Calculated properties

When B5AlN4P2 [R3, rhombohedral] (+1% biaxial strain in the (0001) plane, other dimensions held) is calculated with DFT-HSE06, the computed minimum vertical band gap is 3.518 eV, the hole eff. mass (directional harmonic avg.) is 0.808 mₑ, the strain energy is 3.750 meV per atom and the mean in-plane stress (negative in compression) is 6.911 GPa.
When C8H4Sb2 [P21/c, monoclinic] is calculated with r2SCAN+D4, the computed minimum vertical band gap is 0.960 eV.
When PdRb2O2 [Cmc21, orthorhombic] is calculated with r2SCAN+D3(BJ), the computed minimum vertical band gap is 1.560 eV.
When C6H6Se4 [P21, monoclinic] (at 1 GPa) is calculated with MS0, the computed minimum vertical band gap is 1.173 eV.
We ran DD-r2SCANH on Al2Mg2S3Te2 [P-3m1, trigonal] and found that its computed minimum vertical band gap is 4.195 eV.
When In5NP4 [I-4] is calculated with RS-DDH, the computed minimum vertical band gap is 0.734 eV.
When SnGe3Si6 [Imm2, orthorhombic] (+2.25% shear strain between [001] and [010]) is calculated with DFT-HSE06, the computed minimum vertical band gap is 0.693 eV, the strain energy is 2.414 meV per atom and the shearing stress (τ) is 1.569 GPa.
We ran DFT-PBEsol on LaFClI [R3m, rhombohedral] and found that its computed minimum vertical band gap is 2.773 eV.
When chalcopyrite-type zinc germanium diphosphide (+0.5% biaxial strain in the (110) plane) is calculated with DFT-PBEsol, the computed minimum vertical band gap is 1.277 eV. Experimentally, unstrained ZnGeP2 (chalcopyrite, I-42d) has a smallest direct gap of 2.37 eV (300 K, A transition, pseudodirect material).
When Tl2CuAgTe4 [I-4, tetragonal] is calculated with HISS+SOC (remark: doubtful: the gap is so narrow that the bands may be crossed or inverted), the computed minimum vertical band gap is 0.106 eV.
When chalcopyrite copper indium selenide is calculated with DFT-HSE06, the computed minimum vertical band gap is 0.773 eV. In the lab, it shows a band gap of 1.0 eV (chalcopyrite, direct).
We ran DFT (LDA) on CaSbAsO6 [P-31m, trigonal] (on the lattice of SrSbAsO6) and found that its computed minimum vertical band gap is 2.643 eV.
When Ti2N2O [Cmc21, orthorhombic] is calculated with N12-SX, the computed minimum vertical band gap is 3.377 eV.
We ran DFT-r2SCAN on Zn2BeMgTe4 [R3m, rhombohedral] (-2.4% biaxial strain in the (10-10) plane) and found that its computed minimum vertical band gap is 2.192 eV.
When PbSnSr6NF [F-43m, cubic] is calculated with GW (G0W0 from r2SCAN), the computed minimum vertical band gap is 0.538 eV.
We ran DFT-HSE06 on BiAcRb2S4 [P2/m, monoclinic] (at 6 GPa) and found that its computed minimum vertical band gap is 2.966 eV.
When Sn2PbSrO6 [I-42m, tetragonal] (+3% biaxial strain in the (100) plane, other dimensions held) is calculated with DFT-HSE06, the computed minimum vertical band gap is 2.933 eV, the median of the optical transition energies is 8.416 eV, the strain energy is 26.33 meV per atom and the mean in-plane stress (negative in compression) is 10.13 GPa.
We ran GLLB-SC on Zn2CdS3 [P3m1, trigonal] (+1.6% biaxial strain in the (11-20) plane) and found that its computed minimum vertical band gap is 2.636 eV.
We ran DFT-HSE06 on Cu3NbSe3Te [R3m] and found that its computed minimum vertical band gap is 2.609 eV and its median of the optical transition energies is 5.196 eV.
We ran DFT-HSE06 on a (110)-oriented surface of Fr5Br2I3 [C2/m, monoclinic] (15.2 Å film) and found that its computed minimum vertical band gap is 4.224 eV.
We ran DFT-HSE06 on ZrO2 [P42/nmc] (+2.25% shear strain between [100] and [001]) and found that its computed minimum vertical band gap is 5.839 eV, its strain energy is 0.526 meV per atom and its shearing stress (τ) is 0.664 GPa. In experiments on ZrO2 (tetragonal, P42/nmc), the smallest direct gap is 5.87 eV (film, nanostructure, 5 nm layers in Al2O3 nanolaminate, Al2O3 absorption subtracted, optical transmission and reflection).
We ran DFT (LDA) on NbZnAgO4 [I-4, tetragonal] (-0.75% biaxial strain in the (001) plane) and found that its computed minimum vertical band gap is 2.546 eV.
We ran DFT-PBEsol on Zn2GeSiN4 [I-42m, tetragonal] and found that its computed minimum vertical band gap is 1.847 eV.
When α-anhydrous magnesium sulfate is calculated with mBJ, the computed minimum vertical band gap is 8.587 eV.
When GaAg2BSSe3 [P1, triclinic] (-1% biaxial strain in the (001) plane) is calculated with DD-RSH-CAM, the computed minimum vertical band gap is 2.540 eV.
When CdLiCsS2 [P3m1, trigonal] is calculated with DFT-PBEsol, the computed minimum vertical band gap is 1.581 eV.
When chalcopyrite zinc silicon diphosphide [I-42d, tetragonal] (at 2.5 GPa) is calculated with DFT-r2SCAN, the computed minimum vertical band gap is 1.497 eV. As measured, ZnSiP2 (I-42d) at ambient pressure has a smallest direct gap of 3.03 eV (80 K, thermoreflection).
When GaLiSTe [Cc, monoclinic] is calculated with vdW-DF3-opt1, the computed minimum vertical band gap is 1.986 eV.
We ran SCAN0 on MgK2IBr3 [Immm, orthorhombic] (at 1.5 GPa) and found that its computed minimum vertical band gap is 6.103 eV and its median of the optical transition energies is 10.28 eV.
When Na4H4TeS3 [P1, triclinic] is calculated with PBE0, the computed minimum vertical band gap is 2.725 eV.
We ran LAK on Y2BaS2Se2 [Cccm, orthorhombic] and found that its computed minimum vertical band gap is 2.720 eV.
When TlGeSbBr6 [P312] is calculated with DFT-r2SCAN, the computed minimum vertical band gap is 2.287 eV.